1. ZrPt₆In [P4/mmm, tetragonal]: r2SCAN ΔHf -0.81 eV per atom
2. La6As3PS2 [C2/m]: r²SCAN+rVV10 ΔHf -2.08 eV per atom
3. FrInSe [Cmcm, orthorhombic]: r²SCAN+rVV10 ΔHf -0.93 eV per atom
4. RbAg₃SeS [C2/m, monoclinic]: r2SCAN ΔHf -0.52 eV per atom
5. cubic perovskite LAO: r2SCAN ΔHf -3.61 eV per atom; vs experimental value: LaAlO3 (perovskite, R-3c): formation enthalpy = -1801.6 kJ/mol (298 K)
6. Ta₅W₄Fe [P4/mmm, tetragonal]: r2SCAN ΔHf -0.08 eV per atom
7. NiAu₆Zn₁₂ [R3̄m, rhombohedral]: r2SCAN ΔHf -0.14 eV per atom
8. Zr₃NiAu₂Zn₃ [P6̄2m, hexagonal]: r2SCAN ΔHf -0.47 eV per atom
9. silver thiophosphate [I4̄2m, tetragonal]: r2SCAN ΔHf -0.27 eV per atom
10. ScCu₂In [P6₃/mmc, hexagonal]: r2SCAN ΔHf -0.29 eV per atom
11. LaCoNiAs₂ [P4/nmm, tetragonal]: r2SCAN ΔHf -0.87 eV per atom
12. Mg₂SnPBr₃ [P4/nmm, tetragonal]: r²SCAN+rVV10 ΔHf -0.91 eV per atom
13. L21 Co₂HfSi: r2SCAN ΔHf -0.57 eV per atom
14. TbBiV₂W₂O₁₂ [P2₁, monoclinic]: r²SCAN+U ΔHf -2.50 eV per atom
15. Mg₂In [P6̄2m, hexagonal]: r2SCAN ΔHf -0.13 eV per atom
16. KBaGeNbO₆ [F4̄3m, cubic]: r2SCAN ΔHf -2.57 eV per atom